BaCe₂VN₅ (Immm, #71) was studied in r2SCAN, where its cell volume V (Z = 2) equals 258.5 Å³ and its volume per atom equals 14.36 Å³.
Within r²SCAN+rVV10, Sc2Te3 (C2/m) is found to have a cell volume V (20 atoms) of 595.2 Å³ and a volume per atom of 29.76 Å³.
Within HSE06, Ga₂₄B₈N₃₁F (P1, #1) is found to have a cell volume V (Z = 1) of 675.2 Å³ and a volume per atom of 10.55 Å³.
TaW2Ge3Si3 (I4mm) was studied in optB88-vdW, where its cell volume V (Z = 2) equals 272.0 Å³.
NiAs-type MoN (P63/mmc) was studied in PBE, where its cell volume V equals 40.18 Å³, its number of formula units Z equals 2 and its volume per atom equals 10.04 Å³.
SrAlSiH (P3m1, #156) was studied in r2SCAN, where its cell volume V (4 atoms) equals 76.56 Å³.
LiCd₂GaTe₄ (I-42m, #121) was studied in HSE06, where its cell volume V (Z = 2) equals 522.8 Å³.
Pt2Pd5 (C2/m) was studied in PBEsol, where its cell volume V equals 204.8 Å³ and its number of formula units Z equals 2.
Within r2SCAN, Ca₄Al₅B₁₁O₂₈ (P2, #3) is found to have a cell volume V (Z = 1) of 420.5 Å³.
LaHgPO (P4/nmm, #129) was studied in SCAN+rVV10, where its cell volume V (8 atoms) equals 156.2 Å³.
WTiGe₂Si₂ (P4mm, #99) was studied in r2SCAN, where its cell volume V (Z = 1) equals 87.32 Å³.
Within r2SCAN, antiperovskite Mn₃PdN (Pm-3m, #221) is found to have a cell volume V (Z = 1) of 63.00 Å³.
Within r2SCAN, WPt12 (Im-3) is found to have a cell volume V of 411.3 Å³, a number of formula units Z of 2 and a volume per atom of 15.82 Å³.
Within HSE06, Ir₂CoNiAl₄ (P4mm, #99) is found to have a cell volume V of 100.9 Å³, a number of formula units Z of 1 and a volume per atom of 12.61 Å³.
Gd₂IrGa₃ (P6₃/mmc, #194) was studied in PBE+U, where its cell volume V (Z = 2) equals 232.6 Å³ and its volume per atom equals 19.38 Å³.
Within PBE, DyNi₉Ge₄ (I4/mcm, #140) is found to have a cell volume V (Z = 4) of 734.2 Å³ and a volume per atom of 13.11 Å³.
Within HSE06, TaNb3B4 (Cm) is found to have a cell volume V of 179.9 Å³ and a number of atoms in the cell of 16.
ZrRuSi (P21/m) was studied in r2SCAN, where its cell volume V equals 96.89 Å³ and its number of formula units Z equals 2.
Within MACE-MPA-0 (machine-learned potential), GeO2 (C2/c) is found to have a cell volume V (Z = 8) of 409.2 Å³.
Within rigid-ion Morse (force field), SnSi₂O₆ (C2, #5) (remark: doubtful: it relaxed to a cell whose proportions differ from the given one's by over 8%) is found to have a cell volume V (18 atoms) of 266.7 Å³ and a volume per atom of 14.82 Å³.
Within PBEsol, TaPd₅ (F-43m, #216) is found to have a cell volume V of 367.2 Å³ and a number of formula units Z of 4.
Within r2SCAN, Ti2GaC MAX phase (P63/mmc) is found to have a cell volume V (Z = 2) of 109.0 Å³.
Within SCAN, V2GeC (P63/mmc) is found to have a cell volume V of 92.72 Å³ and a number of formula units Z of 2.
Ta₂MnFe (Fm-3m, #225) was studied in PET-OMat-S (machine-learned potential), where its cell volume V (16 atoms) equals 229.8 Å³ and its volume per atom equals 14.36 Å³.